First-principles data

Within HSE06 + spin-orbit coupling, the Al$_{0.875}$Ga$_{0.125}$As$_{0.5625}$P$_{0.4375}$/Ge heterojunction on GaAs(110) is found to have a valence band offset E$_v$(Al$_{0.875}$Ga$_{0.125}$As$_{0.5625}$P$_{0.4375}$) − E$_v$(Ge) of -1.317 eV, a calculated energy gap of Al$_{0.875}$Ga$_{0.125}$As$_{0.5625}$P$_{0.4375}$ of 1.983 eV and a calculated energy gap of Ge of 0.711 eV.
Within HSE06 + spin-orbit coupling, the AlGaAs (31.25% Al)/ZnSeTe (18.75% Te) heterojunction on GaAs(110) is found to have a valence band offset E$_v$(Al$_{0.3125}$Ga$_{0.6875}$As) − E$_v$(ZnSe$_{0.8125}$Te$_{0.1875}$) of 0.439 eV, a calculated energy gap of Al$_{0.3125}$Ga$_{0.6875}$As of 1.72 eV and a calculated energy gap of ZnSe$_{0.8125}$Te$_{0.1875}$ of 2.02 eV.
Within a dielectric-dependent hybrid + spin-orbit coupling, the LaGa$_{0.5}$Sc$_{0.5}$O$_3$/KTa$_{0.75}$Nb$_{0.25}$O$_3$ heterojunction on SrTiO$_3$(001) is found to have a valence band offset E$_v$(LaGa$_{0.5}$Sc$_{0.5}$O$_3$) − E$_v$(KTa$_{0.75}$Nb$_{0.25}$O$_3$) of 0.141 eV, a calculated energy gap of LaGa$_{0.5}$Sc$_{0.5}$O$_3$ of 6.711 eV and a calculated energy gap of KTa$_{0.75}$Nb$_{0.25}$O$_3$ of 3.551 eV.
Within HSE06 + spin-orbit coupling, the AlN/In$_{0.0625}$Al$_{0.1875}$Ga$_{0.75}$N heterojunction on AlN(0001) (remark: this method failed a lab check: barrier for holes) is found to have a valence band offset E$_v$(AlN) − E$_v$(In$_{0.0625}$Al$_{0.1875}$Ga$_{0.75}$N) of -0.842 eV.
Ba0.5Pb0.5TiO3/K0.5Na0.5NbO3 on KSbO3(001) was studied in a dielectric-dependent hybrid + spin-orbit coupling, where its valence band offset E$_v$(Ba$_{0.5}$Pb$_{0.5}$TiO$_3$) − E$_v$(K$_{0.5}$Na$_{0.5}$NbO$_3$) equals 0.796 eV, its calculated energy gap of Ba$_{0.5}$Pb$_{0.5}$TiO$_3$ equals 2.55 eV and its calculated energy gap of K$_{0.5}$Na$_{0.5}$NbO$_3$ equals 3.01 eV.
Within a dielectric-dependent hybrid + spin-orbit coupling, the SrZrO$_3$/LaScO$_3$ heterojunction on KNbO$_3$(001) is found to have a valence band offset E$_v$(SrZrO$_3$) − E$_v$(LaScO$_3$) of -0.562 eV, a calculated energy gap of SrZrO$_3$ of 5.90 eV and a calculated energy gap of LaScO$_3$ of 6.20 eV.
Within a dielectric-dependent hybrid + spin-orbit coupling, the NaTaO$_3$/NaSbO$_3$ heterojunction on NaSbO$_3$(001) is found to have a valence band offset E$_v$(NaTaO$_3$) − E$_v$(NaSbO$_3$) of 0.562 eV, a calculated energy gap of NaTaO$_3$ of 4.484 eV and a calculated energy gap of NaSbO$_3$ of 3.815 eV.
Within a dielectric-dependent hybrid + spin-orbit coupling, PbTiO3/NaTa0.5Sb0.5O3 on NaSbO3(001) is found to have a valence band offset E$_v$(PbTiO$_3$) − E$_v$(NaTa$_{0.5}$Sb$_{0.5}$O$_3$) of 2.08 eV, a calculated energy gap of PbTiO$_3$ of 2.22 eV and a calculated energy gap of NaTa$_{0.5}$Sb$_{0.5}$O$_3$ of 5.53 eV.
the SrZrO$_3$/PbZrO$_3$ heterojunction on PbZrO$_3$(001) was studied in a dielectric-dependent hybrid + spin-orbit coupling, where its valence band offset E$_v$(SrZrO$_3$) − E$_v$(PbZrO$_3$) equals -1.264 eV, its calculated energy gap of SrZrO$_3$ equals 5.914 eV and its calculated energy gap of PbZrO$_3$ equals 3.495 eV.
Within HSE06 + spin-orbit coupling, the GaN/AlGaN (12.5% Al) heterojunction on GaN(10−10) (remark: this method failed a lab check: barrier for holes) is found to have a valence band offset E$_v$(GaN) − E$_v$(Al$_{0.125}$Ga$_{0.875}$N) of 0.071 eV.
the LaSc$_{0.25}$In$_{0.75}$O$_3$/KTaO$_3$ heterojunction on LaSc$_{0.25}$In$_{0.75}$O$_3$(001) was studied in a dielectric-dependent hybrid + spin-orbit coupling, where its valence band offset E$_v$(LaSc$_{0.25}$In$_{0.75}$O$_3$) − E$_v$(KTaO$_3$) equals -0.097 eV, its calculated energy gap of LaSc$_{0.25}$In$_{0.75}$O$_3$ equals 5.433 eV and its calculated energy gap of KTaO$_3$ equals 3.526 eV.
Within a dielectric-dependent hybrid + spin-orbit coupling, the NaNbO$_3$/KSbO$_3$ heterojunction on LSAT(001) is found to have a valence band offset E$_v$(NaNbO$_3$) − E$_v$(KSbO$_3$) of 0.455 eV, a calculated energy gap of NaNbO$_3$ of 3.539 eV and a calculated energy gap of KSbO$_3$ of 1.999 eV.